DFT results

At the PBEsol level, ThNi2Si2 in I4/mmm, No. 139 shows a rise of the highest Raman-active line for 1% of linear compression of 25.6 cm⁻¹.
At the r2SCAN+rVV10 level, Li6W2Te3Se4 in C2, No. 5 shows a shear modulus of 14 GPa and a Young's modulus of 38 GPa.
At the PBEsol level, Cd3MnS2Se2 in R-3m, No. 166 (remark: doubtful) shows a density of states within about 0.2 eV of the Fermi level of 0.202 states/eV per atom.
According to r2SCAN+U shifted to the HSE06 gap, BiCrTeO6 in P-31c, No. 163 has a refractive index at long wavelengths of 2.15, an electronic permittivity of 4.61, a refractive index at 589 nm of 2.21, a birefringence at long wavelengths of 0.042, a birefringence at 589 nm of 0.045 and a Abbe number of 24.
According to r2SCAN with HSE06 band edges, antisite gallium on the silicon sublattice in Ga2Si2O7 in P21/c, No. 14 (remark: further charges may be stable) has a unpaired electrons (charge +2) of 1, a unpaired electrons (charge 0) of 1 and a unpaired electrons (charge -1) of 0.00.
According to r2SCAN+DMFT at 600 K with a fixed double counting, paramagnetic, Sc3TiPd4Sb4 in P-43m, No. 215 (double counting: fixed, bands: r2scan, kelvin: 600) has a paramagnet's gap by DMFT of 0.0 eV, a mass enhancement by DMFT of 1.34, an electronic heat capacity coefficient γ by DMFT, per formula unit of 19.8 mJ/(mol K²), a paramagnet's largest lasting local moment along one axis by DMFT of 0.68 μB and a largest instantaneous local moment along one axis by DMFT of 1.66 μB.
At the r2SCAN+rVV10 level, Rb2DyYS4 in P2/m, No. 10 (remark: 4f levels left out) shows an energy above hull of 0.0 meV/atom and a density of 4.25 g/cm³.
According to r2SCAN, Sc6CS5 in C2/m, No. 12 has a shear modulus of 72.6 GPa, a Young's modulus of 177 GPa, a Poisson ratio of 0.22, a density of 3.60 g/cm³, a hydrostatic bulk modulus of 106 GPa and a universal anisotropy index of 0.25.